{"formula": "Bi2O2BrCl", "sg": "Imma", "xc": "SevenNet-l3i5+D3(BJ) (machine-learned potential)", "conventional cell volume [Å³]": 471.9, "number of formula units Z": 4}
{"formula": "ScBN2", "sg": "P2/m", "xc": "PET-OMat-S (machine-learned potential)", "volume of the conventional unit cell (Z = 3) [Å³]": 125.6, "volume per atom [Å³]": 10.47}
{"formula": "TiGeO4", "sg": "#14", "xc": "DFT-PBEsol", "cell volume (Z = 2) [Å³]": 118.9}
{"formula": "ordered Hf0.5Zr0.5GeSi", "sg": "#22", "xc": "PET-OMat-S (machine-learned potential)", "unit cell volume [Å³]": 416.0, "number of atoms in the cell": 24, "volume per atom [Å³]": 17.33}
{"formula": "Mn2NiPt9", "sg": "#164", "xc": "DFT-r2SCAN", "unit-cell volume (12 atoms) [Å³]": 177.1}
{"formula": "W4BC", "sg": "P2/c", "xc": "DFT-r2SCAN", "volume of the conventional unit cell [Å³]": 153.1, "number of atoms in the cell": 12}
{"formula": "Tl2HgS2", "sg": "P-1", "xc": "r2SCAN+rVV10", "conventional cell volume [Å³]": 275.3, "number of formula units Z": 2, "volume per atom [Å³]": 27.53}
{"formula": "dicobalt phosphide", "sg": "#174", "xc": "DFT-r2SCAN", "unit cell volume [Å³]": 95.49, "number of formula units Z": 3}
{"formula": "SnPt3S8", "sg": "#12", "xc": "rev-vdW-DF2", "unit cell volume [Å³]": 469.1, "number of atoms in the cell": 24}
{"formula": "CsFeS2", "sg": "#119", "xc": "DFT-PBE", "unit cell volume (8 atoms) [Å³]": 206.5, "volume per atom [Å³]": 25.81}
{"formula": "Zn2Al3Hf2N7", "sg": "R3m", "xc": "DFT-r2SCAN", "unit-cell volume (hexagonal axes) [Å³]": 477.1, "number of formula units Z": 3}
{"formula": "LaNi2Ga", "sg": "#194", "xc": "PET-OMat-S (machine-learned potential)", "cell volume V (8 atoms) [Å³]": 146.8, "volume per atom [Å³]": 18.34}
{"formula": "graphite (carbon)", "sg": "#194", "xc": "DFT (LDA)", "unit cell volume (4 atoms) [Å³]": 34.46, "volume per atom [Å³]": 8.615}
{"formula": "Ca3Ga2Ge4", "sg": "#12", "xc": "DFT-r2SCAN", "cell volume [Å³]": 399.3, "number of formula units Z": 2}
{"formula": "C15 ScAl2", "sg": "#227", "xc": "DFT-r2SCAN", "volume of the conventional unit cell (Z = 8) [Å³]": 430.8}
{"formula": "Ca3Mg2Ge4", "sg": "#12", "xc": "DFT-PBEsol", "cell volume (Z = 2) [Å³]": 412.9}
{"formula": "Pd8In2Se", "sg": "#123", "xc": "DFT-r2SCAN", "cell volume [Å³]": 179.2, "number of formula units Z": 1}
{"formula": "Cu3Zn", "sg": "P63/mmc", "xc": "PET-MAD-S 1.6 (machine-learned potential)", "unit cell volume [Å³]": 95.27, "number of formula units Z": 2, "volume per atom [Å³]": 11.91}
{"formula": "Ir2Si3", "sg": "#194", "xc": "r2SCAN+rVV10", "conventional cell volume (10 atoms) [Å³]": 151.1}
{"formula": "ordered Sc3AsTe0.5S1.5", "sg": "#12", "xc": "DFT-r2SCAN", "volume of the unit cell (24 atoms) [Å³]": 476.9}
{"formula": "ordered Cd0.5Hg0.5Se", "sg": "#31", "xc": "DFT-PBEsol", "cell volume (8 atoms) [Å³]": 227.9}
{"formula": "BaSr2Mn2O8", "sg": "#160", "xc": "r2SCAN+rVV10", "volume of the unit cell (hexagonal axes, Z = 3) [Å³]": 554.3}
{"formula": "IrCuAl6", "sg": "#123", "xc": "DFT-r2SCAN", "cell volume [Å³]": 115.0, "number of atoms in the cell": 8}
{"formula": "GdZnGa", "sg": "#194", "xc": "DFT-r2SCAN", "cell volume (Z = 2) [Å³]": 122.6}
{"formula": "Cs3F2I", "sg": "#164", "xc": "DFT-PBEsol", "unit-cell volume [Å³]": 202.7, "number of formula units Z": 1}
{"formula": "RhPd2Sn2", "sg": "Cmc21", "xc": "DFT-r2SCAN", "unit cell volume (20 atoms) [Å³]": 344.2}
{"formula": "AgZn2F5", "sg": "Cmcm", "xc": "DFT-r2SCAN", "cell volume (Z = 4) [Å³]": 411.8}
{"formula": "Sc4TiVPd6", "sg": "#12", "xc": "DFT-PBEsol", "volume of the unit cell (24 atoms) [Å³]": 398.8}
{"formula": "thallium(I) chloride", "sg": "#225", "xc": "PET-OMat-S (machine-learned potential)", "volume of the unit cell (8 atoms) [Å³]": 277.6}
{"formula": "YThFe4Ge4", "sg": "#123", "xc": "DFT-r2SCAN", "unit cell volume (Z = 1) [Å³]": 173.2}
{"formula": "tin diselenide", "sg": "#166", "xc": "r2SCAN+rVV10", "unit cell volume (hexagonal axes) [Å³]": 241.0, "number of formula units Z": 3}
{"formula": "ZnSnSeTe", "sg": "#156", "xc": "rVV10", "volume of the conventional unit cell [Å³]": 245.4, "number of formula units Z": 2}